crystal & space group & functional & result \\
\hline
TlCeTe2 & R-3m & r2SCAN+rVV10 shifted to the HSE06 gap & calculated absorption threshold measured from the band-gap energy 0.49 eV; energy at which direct absorption first reaches 10 per micrometre 2.69 eV; direct absorption coefficient at 589 nm 1.7 per μm; ideal solar cell efficiency for a 0.5 μm thick absorber with direct absorption only 19.7 % \\
C18H12Br2N2Pd & P-1 & r2SCAN+rVV10 shifted to the HSE06 gap & calculated absorption threshold measured from the band-gap energy 0.02 eV; energy at which direct absorption first reaches 10 per micrometre 2.91 eV; direct absorption coefficient at 589 nm 0.00 per μm; ideal solar cell efficiency for a 0.5 μm thick absorber with direct absorption only 11.3 % \\
C36H36N2Si2 & P-1 & r2SCAN+rVV10 shifted to the HSE06 gap & calculated absorption threshold measured from the band-gap energy 0.03 eV; direct absorption coefficient at 589 nm 0.00 per μm; ideal solar cell efficiency for a 0.5 μm thick absorber with direct absorption only 15.4 % \\
Ra2FeWO6 & I4/mmm & r2SCAN+U shifted to the HSE06 gap & calculated absorption threshold measured from the band-gap energy 0.62 eV; energy at which direct absorption first reaches 10 per micrometre 3.46 eV; direct absorption coefficient at 589 nm 0.00 per μm; ideal solar cell efficiency for a 0.5 μm thick absorber with direct absorption only 3.8 % \\
Ba2SrTe3 & Immm & r2SCAN+rVV10 shifted to the HSE06 gap & calculated absorption threshold measured from the band-gap energy 0.46 eV; energy at which direct absorption first reaches 10 per micrometre 2.99 eV; direct absorption coefficient at 589 nm 0.00 per μm; ideal solar cell efficiency for a 0.5 μm thick absorber with direct absorption only 6.0 % \\
Ta4OTe9I4 & C2/c & r2SCAN+rVV10 shifted to the HSE06 gap & calculated absorption threshold measured from the band-gap energy 0.32 eV; direct absorption coefficient at 589 nm 11 per μm; ideal solar cell efficiency for a 0.5 μm thick absorber with direct absorption only 27.1 % \\
TlLuTe2 & R-3m & r2SCAN+rVV10 shifted to the HSE06 gap & calculated absorption threshold measured from the band-gap energy 1.65 eV; energy at which direct absorption first reaches 10 per micrometre 3.07 eV; direct absorption coefficient at 589 nm 0.00 per μm; ideal solar cell efficiency for a 0.5 μm thick absorber with direct absorption only 3.2 % \\
Na3AlBi2 & Ibam & r2SCAN+rVV10 shifted to the HSE06 gap & calculated absorption threshold measured from the band-gap energy 0.23 eV; energy at which direct absorption first reaches 10 per micrometre 1.55 eV; direct absorption coefficient at 589 nm 37 per μm; ideal solar cell efficiency for a 0.5 μm thick absorber with direct absorption only 20.1 % \\